According to r²SCAN, CrCo7 (P-6m2, no. 187) has an average volume of chromium atoms by Bader partitioning of 9.8 Å^3 and an average volume of cobalt atoms by Bader partitioning of 11.0 Å^3. At the r²SCAN level, Y3VO6 (Cmc21) shows a ΔH_f of -3.5 eV per atom. At the r²SCAN level, Zn3Ga4Al (R-3m, no. 166) shows a Zn 3d partial density of states at the Fermi level per eV per Zn atom of 0.011, a Ga 4s partial density of states at the Fermi level per eV per Ga atom of 0.10, a Ga 4p partial density of states at the Fermi level per eV per Ga atom of 0.34 and an Al 3p partial density of states at the Fermi level per eV per Al atom of 0.22. At the MACE-MPA-0 (machine-learned potential) level, Sc3LaAl8 (P3m1) shows a lowest optical-branch frequency at the BZ center (negative for an imaginary mode) of 112.0 1/cm.